Simulation summary

Fm-3m SrF2(111) on Cmcm MgTi2O5(001) / r2SCAN+rVV10 with HSE06 band edges / valence band offset (SrF₂ relative to MgTi₂O₅) -2.32 eV / conduction band offset (SrF₂ relative to MgTi₂O₅) 2.31 eV
Ta2Se3 (P21/m), +0.5% uniaxial strain along [100] / DFT-r2SCAN / DOS within ~0.2 eV of E_F 0.397 states/eV per atom
AuPd₄Zn₃ (P4/mmm) / DFT-r2SCAN / ħω_p 6.24 eV / r.m.s. Fermi speed 9.23 ×10⁵ m/s / ρλ 12.6 ×10⁻¹⁶ Ω m² / smallest principal plasma frequency 5.57 eV / max. plasma freq. 7.40 eV / ρ × λ (best axis) 8.77 ×10⁻¹⁶ Ω m²
GaLa₂Rh₂ (Cmce) / DFT-r2SCAN / SC gap 1.6 meV / relative spread of the superconducting gap 42 % / London penetration depth λ_L 97 nm / coherence length 17 nm / Sommerfeld constant γ including the electron-phonon factor (1 + λ) 24 mJ/(K² mol of formula units) / Fermi-level density of states g(E_F) summed over spin 0.83 per eV per atom